Calculated properties

r²SCAN+rVV10 predicts that Cr2Ta2C3 (chromium tantalum carbide) [No. 12] has a volume of the unit cell of 150.4 Å³ and a number of formula units Z of 2.